Within r2SCAN meta-GGA, Al2CaNi4Y2 (C2/m, #12) is found to have an EFG V_zz (Al) of 3.72 ×10²¹ V/m², an Al-site field-gradient asymmetry parameter of 0.22, a magnitude of the Al quadrupole coupling constant of 13.2 MHz and a highest pure quadrupole resonance frequency of aluminum of 3.92 MHz. La3Pd4Zn4 (Immm) was studied in r2SCAN meta-GGA, where its EFG V_zz (Zn) equals -2.18 ×10²¹ V/m², its Zn-site field-gradient asymmetry parameter equals 0.35, its magnitude of the Zn quadrupole coupling constant equals 6.44 MHz and its highest pure quadrupole resonance frequency of zinc equals 1.89 MHz.